| compound | space group | theory | avg. NN distance at the O site (4 neighbors) [Å] |
|---|---|---|---|
| Sc8S5O7 | C2 | r²SCAN | 2.188 |